Calculated properties

HSE06 run on BeCuAgGeS4 [I-4, tetragonal] finished: volume of the unit cell (16 atoms) = 297.8 Å³
HSE06 run on ordered SnS0.8Se0.2 [R-3m, rhombohedral] finished: cell volume V (hexagonal axes, 30 atoms) = 749.8 Å³
MS2 run on CaAlSiN3 [Cc] finished: cell volume V = 279.6 Å³, number of atoms in the cell = 24
PBEsol run on rhombohedral sodium niobium oxide [R3c, rhombohedral] finished: volume of the unit cell (hexagonal axes, Z = 6) = 357.6 Å³, volume per atom = 11.92 Å³
PBEsol run on YNaSTe [R3m] finished: unit cell volume (hexagonal axes) = 323.1 Å³, number of atoms in the cell = 12, volume per atom = 26.92 Å³
PET-MAD-S 1.6 (machine-learned potential) run on MgCdZn2Te4 [Amm2] finished: unit cell volume (16 atoms) = 501.5 Å³, volume per atom = 31.34 Å³
PET-OMat-S (machine-learned potential) run on MnCuPd2 [Pmmm] (remark: not the ground state) finished: unit-cell volume = 57.15 Å³, number of atoms in the cell = 4
PBEsol run on Zn6TiO8 [Fm-3m] finished: unit cell volume (Z = 4) = 617.2 Å³
PET-OMAD-S (machine-learned potential) run on Si3C [P21/m] finished: unit cell volume = 121.0 Å³, number of atoms in the cell = 8
PBEsol run on In2Al3NAs4 [R3m, rhombohedral] finished: cell volume V (hexagonal axes) = 666.6 Å³, number of formula units Z = 3
r²SCAN run on Ba2ScBiSn2O9 [Cmmm, orthorhombic] finished: unit-cell volume (30 atoms) = 416.5 Å³
r2SCAN+rVV10 run on Ca2Zn [Pnma, orthorhombic] finished: cell volume (Z = 4) = 386.9 Å³
PBE run on body-centered cubic tantalum metal finished: volume of the conventional unit cell (2 atoms) = 36.55 Å³
r²SCAN run on AlB2-type scandium diboride [P6/mmm, hexagonal] finished: unit cell volume (Z = 1) = 30.15 Å³
PBEsol run on Pd2PtC2 [C2, monoclinic] finished: unit cell volume (Z = 4) = 244.1 Å³, volume per atom = 12.21 Å³
r²SCAN run on cubic cobalt monoxide [Fm-3m, cubic] finished: volume of the unit cell (8 atoms) = 75.68 Å³
r²SCAN run on SrPt2GeSi [I4mm, tetragonal] finished: unit cell volume = 192.6 Å³, number of formula units Z = 2, volume per atom = 19.26 Å³
r²SCAN run on LaMnCo4 [Cmmm] finished: volume of the unit cell (12 atoms) = 185.6 Å³, volume per atom = 15.47 Å³
PBEsol run on titanium tetrabromide (TiBr4) [Pa-3, cubic] finished: unit cell volume = 1476 Å³, number of formula units Z = 8
PBEsol run on YSeS [P4/nmm] finished: unit cell volume = 123.1 Å³, number of formula units Z = 2
PBE run on DyNi6Ga6 [P6/mmm, hexagonal] finished: unit cell volume = 180.4 Å³, number of atoms in the cell = 13, volume per atom = 13.88 Å³
r2SCAN+U run on sarcopside-type nickel(II) phosphate [P2_1/c, monoclinic] finished: unit cell volume (Z = 2) = 277.7 Å³
HSE06+D3 run on Si2As4Se [Pnma, orthorhombic] finished: cell volume (28 atoms) = 655.2 Å³, volume per atom = 23.40 Å³
r²SCAN run on LiAlGeO4 [I-4, tetragonal] finished: volume of the conventional unit cell = 169.5 Å³, number of atoms in the cell = 14, volume per atom = 12.11 Å³